When CsRb₃Pd₂C₄ (Cm, No. 8) is calculated with DFT (PBE) (remark: doubtful: it includes the strain energy of another functional's geometry), the Rb₂PdC₂–Cs₂PdC₂ mixing energy (P3̄m1 endmembers as reference) is 3.137 meV atom⁻¹.